Simulation summary

PET-OMAD-S (machine-learned potential) gives triclinic Sr4Ca4Mg3Ag (P1, triclinic) a mean atomic volume of 37 Å^3/atom.